1. MnSnSi₂O₆ (#15): r²SCAN+U magnetic moment 0.00 μB/formula unit
2. YTi₂Co₃Si₃ (#38): GGA-PBE magnetic moment 0.00 μB/formula unit
3. LuTa₂B₆ (#166): r²SCAN magnetic moment 0.00 μB/formula unit
4. WFe₃Co₂Al₄ (#129): r²SCAN magnetic moment 0.00 μB/formula unit
5. CaCoOS (#36): HSE magnetic moment 0.00 μB/formula unit
6. Ru₃Si (#225): HSE magnetic moment 3.87 μB/formula unit
7. Hf₃Zr₃CrBi₂ (#189): r²SCAN magnetic moment 2.66 μB/formula unit
8. Cu₃MgFe₂O₈ (#166): r²SCAN+U+rVV10 magnetic moment 5.00 μB/formula unit